First-principles data

| compound | method | result |
|---|---|---|
| MgCl2 on ZrSe3 | r2SCAN+rVV10 with HSE06 band edges | conduction band step from ZrSe<sub>3</sub> to MgCl<sub>2</sub> 2.79 eV |
| 2D heterostructure PbFI/HfSe<sub>2</sub> | r2SCAN+rVV10 with HSE06 band edges | conduction band step from HfSe<sub>2</sub> to PbFI 0.527 eV |
| 2D heterostructure PdS<sub>2</sub>/WSeTe | r2SCAN+rVV10 with HSE06 band edges | conduction band step from WSeTe to PdS<sub>2</sub> -0.756 eV |
| 2D heterostructure SnSe/GaSe | r2SCAN+rVV10 with HSE06 band edges | conduction band step from GaSe to SnSe 0.188 eV |
| 2D heterostructure Ca(OH)<sub>2</sub>/SnS | r2SCAN+rVV10 with HSE06 band edges | conduction band step from SnS to Ca(OH)<sub>2</sub> 1.82 eV |
| GeH on MoS2 | r2SCAN+rVV10 with HSE06 band edges | conduction band step from MoS<sub>2</sub> to GeH 1.02 eV |
| MoTeS on ZrSSe | r2SCAN+rVV10 with HSE06 band edges | conduction band step from ZrSSe to MoTeS 0.194 eV |
| GaS on SnSb2Te4 | r2SCAN+rVV10 with HSE06 band edges | conduction band step from SnSb<sub>2</sub>Te<sub>4</sub> to GaS 0.920 eV |
| 2D heterostructure MoSi<sub>2</sub>N<sub>4</sub>/BiI<sub>3</sub> | r2SCAN+rVV10 with HSE06 band edges | conduction band step from BiI<sub>3</sub> to MoSi<sub>2</sub>N<sub>4</sub> 1.07 eV |
| ZrSe2 on HfS2 | r2SCAN+rVV10 with HSE06 band edges | conduction band step from HfS<sub>2</sub> to ZrSe<sub>2</sub> -0.059 eV |
| ScOBr on Bi2Se3 | r2SCAN+rVV10 with HSE06 band edges | conduction band step from Bi<sub>2</sub>Se<sub>3</sub> to ScOBr 2.12 eV |
| 2D heterostructure MgBr<sub>2</sub>/SbI<sub>3</sub> | r2SCAN+rVV10 with HSE06 band edges | conduction band step from SbI<sub>3</sub> to MgBr<sub>2</sub> 1.89 eV |